Within r2SCAN, RuLiO₃ (R3̄, #148) is found to have a cell volume V (hexagonal axes, Z = 6) of 316.8 Å³.

BeMoTaB (Amm2, #38) was studied in r2SCAN, where its cell volume V (8 atoms) equals 90.80 Å³ and its volume per atom equals 11.35 Å³.

CaNaTeI (R3m, #160) was studied in PET-OMAD-S (machine-learned potential), where its cell volume V (hexagonal axes, 12 atoms) equals 395.0 Å³.

Ni₃NaO₆ (C2/m, #12) was studied in r2SCAN, where its cell volume V (Z = 2) equals 231.8 Å³.

Within LAK, BiPtMgLi (F4̄3m, #216) is found to have a cell volume V (Z = 4) of 305.1 Å³ and a volume per atom of 19.07 Å³.

Cs2NaBiCl6 (Fm-3m) was studied in r2SCAN, where its cell volume V equals 1287 Å³ and its number of formula units Z equals 4.

Within BEEF-vdW, AuAg (R-3m) is found to have a cell volume V (hexagonal axes) of 111.3 Å³, a number of atoms in the cell of 6 and a volume per atom of 18.54 Å³.

Cd₄PdPr (Cmmm, #65) was studied in r2SCAN, where its cell volume V equals 269.5 Å³, its number of formula units Z equals 2 and its volume per atom equals 22.46 Å³.

GaAl₃Bi₄O₁₂ (P1̄, #2) was studied in r2SCAN, where its cell volume V equals 220.8 Å³ and its number of atoms in the cell equals 20.

Within r2SCAN, LuYO₄ (Cm, #8) is found to have a cell volume V of 150.0 Å³, a number of formula units Z of 2 and a volume per atom of 12.50 Å³.

Within HSEsol, Au₆VTa (Cmmm, #65) is found to have a cell volume V of 266.9 Å³ and a number of formula units Z of 2.

V₂CrCl₆ (P1̄, #2) was studied in r²SCAN+U+rVV10, where its cell volume V (Z = 1) equals 196.7 Å³.

GaZr₅Ge₂ (I4/mcm, #140) was studied in r2SCAN, where its cell volume V equals 632.1 Å³, its number of atoms in the cell equals 32 and its volume per atom equals 19.75 Å³.

CdTl₂Se₂ (P4̄m2, #115) was studied in r²SCAN+rVV10, where its cell volume V equals 143.6 Å³, its number of formula units Z equals 1 and its volume per atom equals 28.71 Å³.

IrPtAgO₆ (P3̄1c, #163) was studied in r2SCAN, where its cell volume V (Z = 2) equals 217.4 Å³.

Within PBEsol, Sn₂Ge₅Pb (R3m, #160) is found to have a cell volume V (hexagonal axes, Z = 3) of 670.8 Å³.